Computed values

Formula & Symmetry & Case & Theory & Result \\
\hline
BaSr4S5 & Immm & at 600 K & r²SCAN+rVV10 & lattice thermal conductivity (a) 3.5 W/(m K); lattice thermal conductivity (b) 3.4 W/(m K); lattice thermal conductivity (c) 2.7 W/(m K) \\
orthorhombic NbY3O7 & C2221, orthorhombic & at 300 K & r2SCAN & lattice thermal conductivity (a) 2.0 W/(m K); lattice thermal conductivity (b) 2.0 W/(m K); lattice thermal conductivity (c) 2.8 W/(m K) \\
trigonal AlSiAsS & P3m1, trigonal & at 600 K & r²SCAN+rVV10 & lattice thermal conductivity 14 W/(m K); isotopically pure lattice thermal conductivity 14 W/(m K); lattice thermal conductivity in 100 nm grains 7.8 W/(m K); lattice thermal diffusivity 8.1 mm²/s; isochoric heat capacity 1.76 MJ/(m³ K); heat capacity weighted anharmonic linewidth percent of frequency 1.3 \\
double perovskite YSr2SbO6 & - & at 600 K & r2SCAN & lattice thermal conductivity (a) 1.9 W/(m K); lattice thermal conductivity (b) 1.8 W/(m K); lattice thermal conductivity (c) 1.9 W/(m K) \\